Simulation summary

Task: estimate the r2SCAN with HSE06 band edges result for a LaCu$_2$/cadmium telluride (110) Schottky contact (remark: this method failed its lab check).
Answer: Schottky barrier to the conduction band -0.09 eV and Schottky barrier to the valence band 1.33 eV

Task: estimate the r2SCAN+rVV10 with HSE06 band edges result for P-6m2 NbN(10-10) on P63mc AlN(10-10) (remark: this method failed a lab check: a barrier's change between two metals on one substrate).
Answer: Schottky barrier to the conduction band 3.73 eV and Schottky barrier to the valence band 1.91 eV

Q: What does DFT (r2SCAN) give for B substituting for Si at the type-B CoSi$_2$(111)/Si(111) interface (1.95×10¹⁴ cm⁻²) (remark: another sort of site lies lower; the Fermi level reaches a band edge; a lone dopant may differ; an idealized interface; this method failed its lab check)?
A: The electron Schottky barrier height is 0.79 eV and the Schottky barrier height to p-type material, φ$_{Bp}$ is -0.01 eV.

Q: What does r2SCAN with hybrid band edges give for amorphous Ca0.6Ti0.4O1.4 on 4H-SiC (remark: a learned potential made the glass; this method failed a lab check: barrier for electrons)?
A: The conduction-edge offset (Ca$_{0.6}$Ti$_{0.4}$O$_{1.4}$ relative to 4H-SiC) is -0.135 eV.

Q: What does r2SCAN with HSE06 band edges give for a lutetium/Cd$_2$SeTe(110) Schottky contact (remark: this method failed a lab check: a barrier's change between two contacts on one III–V crystal; this method failed a lab check: a barrier's change between two nitrides or other such compounds on Si or Ge)?
A: The Schottky barrier to the conduction band is -0.344 eV and the Schottky barrier to the valence band is 1.44 eV.

Q: What does r2SCAN with hybrid band edges give for the a-Ti$_{0.6}$Si$_{0.4}$O$_2$/4H-SiC interface (remark: a learned potential made the glass; this method failed a lab check: barrier for electrons)?
A: The conduction-edge offset (Ti$_{0.6}$Si$_{0.4}$O$_2$ relative to 4H-SiC) is 0.337 eV.

Q: What does r2SCAN with HSE06 band edges give for a LaCu$_2$/zinc oxide (10$\bar{1}$0) Schottky contact (remark: this method failed its lab check)?
A: The Schottky barrier to the conduction band is -0.44 eV and the Schottky barrier to the valence band is 2.94 eV.